Hg2SnGeAs2P2 in C2 by DFT-r2SCAN => conventional cell volume 405.8 Å³, number of formula units Z 2, volume per atom 25.36 Å³
LiAlPtSn in F4̄3m, #216 by DFT-PBEsol => conventional cell volume (Z = 4) 256.3 Å³
Ti₂Sn₃ in Fmmm, #69 by DFT-r2SCAN => conventional cell volume 855.2 Å³, number of atoms in the cell 40
LaFI2 in P63/mmc by rVV10 => conventional cell volume 251.7 Å³, number of formula units Z 2
Zn₂Ni₃OsO₈ in R3̄m, #166 by DFT-r2SCAN => conventional cell volume (hexagonal axes) 441.4 Å³, number of formula units Z 3, volume per atom 10.51 Å³
Al3PAs2 in P3m1 by DFT (LDA) => conventional cell volume (Z = 2) 258.3 Å³
TaNb₂MoS₈ in P6̄m2, #187 by GFN1-xTB (tight binding) (remark: doubtful: it relaxed to a cell whose proportions differ from the given one's by over 8%) => conventional cell volume (Z = 1) 201.7 Å³
Zr₂BTe in P6₃/mmc, #194 by PET-MAD-S 1.6 (machine-learned potential) => conventional cell volume 154.4 Å³, number of atoms in the cell 8
K₂MgPbI₆ in Fm3̄m, #225 by DFT-PBEsol => conventional cell volume (40 atoms) 1718 Å³, volume per atom 42.96 Å³
NaInP in P1̄, #2 by SevenNet-l3i5 (machine-learned potential) => conventional cell volume (6 atoms) 156.0 Å³
GeScSbSe4 in I-4m2 by DFT-PBEsol => conventional cell volume (Z = 2) 337.5 Å³
NbTaAl₂ in Cmmm, #65 by SevenNet-0 (machine-learned potential) => conventional cell volume 133.6 Å³, number of formula units Z 2, volume per atom 16.70 Å³